| Compound | Symmetry | Theory | Volume of the conventional unit cell [Å³] | Number of atoms in the cell |
|---|---|---|---|---|
| Ga3B2Sb5 | I-4m2 | PBEsol | 477.6 | 20 |